Simulation summary

germanium(II) telluride (GeTe) in R-3m / optB88-vdW (remark: doubtful: it includes the strain energy of another functional's geometry) / ΔE (vs. R3m phase) 26.86 meV per atom